Computed values

1. scheelite-type YAsO₄ (I4₁/a, no. 88): HSE06 volume of the conventional unit cell (24 atoms) 279.1 Å³
2. trigonal Se (P3₁21, no. 152): MACE-MPA-0+D3(BJ) (machine-learned potential) cell volume V 86.16 Å³, number of atoms in the cell 3
3. BBi (P2₁/m, no. 11): r2SCAN+rVV10 volume of the conventional unit cell (48 atoms) 986.4 Å³
4. SnGe₃Si₂N₈ (Imm2, no. 44): PET-OMat-S (machine-learned potential) unit cell volume 284.5 Å³, number of formula units Z 2, volume per atom 10.16 Å³
5. CdAlSbSe (R3m, no. 160): PBEsol unit cell volume (hexagonal axes, Z = 3) 341.2 Å³
6. CsNaHgTe2 (I-4m2): r2SCAN cell volume V (10 atoms) 366.1 Å³
7. InGaNSb (P3m1): PBEsol volume of the unit cell (4 atoms) 85.67 Å³
8. HgSe (P42/mnm): r2SCAN unit cell volume 249.0 Å³, number of formula units Z 4
9. Hf₄Bi₇Sb (I-42m, no. 121): r2SCAN cell volume V 639.1 Å³, number of atoms in the cell 24, volume per atom 26.63 Å³
10. LiGa₃As₂Te₂ (P-4m2, no. 115): r2SCAN cell volume V 207.9 Å³, number of atoms in the cell 8
11. Y₂InSn (Amm2, no. 38): PBEsol unit cell volume 215.4 Å³, number of formula units Z 2
12. NiCuAl₃ (P-3m1, no. 164): r2SCAN volume of the conventional unit cell (Z = 2) 139.9 Å³, volume per atom 13.99 Å³
13. KFeF₆ (R-3m, no. 166): PBEsol volume of the unit cell (hexagonal axes) 343.7 Å³, number of formula units Z 3
14. Y₃SnC (Pm-3m, no. 221): PBEsol unit cell volume (Z = 1) 112.8 Å³
15. LaYIn₆ (P-6m2, no. 187): r2SCAN conventional cell volume 207.4 Å³, number of atoms in the cell 8, volume per atom 25.92 Å³
16. TlTeS₂ (C2, no. 5): PBE unit cell volume 456.3 Å³, number of atoms in the cell 16
17. ZnPbTi4N2 (P-6m2): rVV10 volume of the conventional unit cell 116.0 Å³, number of formula units Z 1
18. Ta₃Al₄ (I4/mmm, no. 139): PBEsol unit cell volume 233.4 Å³, number of atoms in the cell 14
19. V₅Mo (P-3m1, no. 164): PBEsol unit cell volume (Z = 1) 79.84 Å³, volume per atom 13.31 Å³
20. brownmillerite Sr₂In₂O₅ (Ima2, no. 46): r2SCAN conventional cell volume (Z = 4) 561.6 Å³
21. NaAg2Bi3ZrS8 (C2/m): r2SCAN cell volume (Z = 2) 709.6 Å³, volume per atom 23.65 Å³
22. EuFeCoP₂ (I-4m2, no. 119): r2SCAN unit cell volume 154.4 Å³, number of atoms in the cell 10, volume per atom 15.44 Å³
23. Sb₂Al₃PAs₄ (Imm2, no. 44): PBEsol unit-cell volume 520.7 Å³, number of formula units Z 2, volume per atom 26.04 Å³
24. Sr2TiZrO6 (P4/mmm): TPSS unit-cell volume 132.7 Å³, number of formula units Z 1
25. AlSbTe (Cmc2₁, no. 36): r2SCANh unit-cell volume (24 atoms) 850.1 Å³
26. Ag₈Ir₈O₂₇ (R3m, no. 160): r2SCAN unit cell volume (hexagonal axes, Z = 3) 1535 Å³, volume per atom 11.90 Å³
27. TiAs (P-6m2, no. 187): MACE-MPA-0 (machine-learned potential) unit cell volume (Z = 1) 34.55 Å³, volume per atom 17.28 Å³
28. C₄H₈N₂O₃ (P2₁, no. 4): r2SCAN+D3(BJ) cell volume (34 atoms) 266.3 Å³
29. ZrV₅ (Cmmm, no. 65): PBEsol conventional cell volume (12 atoms) 172.7 Å³
30. In3GaAsBi3 (R3m): r2SCAN cell volume V (hexagonal axes) 823.6 Å³, number of formula units Z 3
31. KHSe (I4mm, no. 107): LDA unit cell volume 150.1 Å³, number of atoms in the cell 6
32. Ag₃NbSe₄ (Imm2, no. 44): PBEsol unit cell volume (32 atoms) 799.4 Å³